Simulation summary

[r2SCAN] TiNbB4 (Cmcm): total magnetic moment = 0.00 μB/formula unit